First-principles data

G0W0 from HSE06 with spin-orbit coupling gives Li₂TlBi (P6₃/mmc) (start: HSE06) a G0W0 class margin of 0.30 eV, an E_inv (G0W0, negative for inverted bands) of -0.39 eV and a lasting inversion energy E_inv at the G_0W_0 level of -0.30 eV.